Simulation summary

compound & symmetry & system & method & remark & result \\
\hline
Y₂SSeH₂ & P-3m1, #164 & - & MACE-MPA-0+D3(BJ) (machine-learned potential) & - & incompressibility 99 GPa \\
Fe2P-type Pd₂Ge & - & As at infinite dilution & r2SCAN & it replaces Ge; with a chemical potential of -1.15 eV for the replaced atom & solution energy relative to the elemental solute -0.89 eV \\